[PBEsol] tetragonal RbPbI2Br [P4/mmm]: unit-cell volume = 229.4 Å³, number of atoms in the cell = 5, volume per atom = 45.88 Å³
[SCAN] trigonal Hg4S3Se [P3m1]: unit-cell volume (8 atoms) = 212.6 Å³
[rigid-ion Morse (force field)] orthorhombic ZrSi3O8 [Fmm2]: unit-cell volume (48 atoms) = 1017 Å³
[PBEsol] L12-ordered Au3Cu: unit-cell volume = 62.80 Å³, number of formula units Z = 1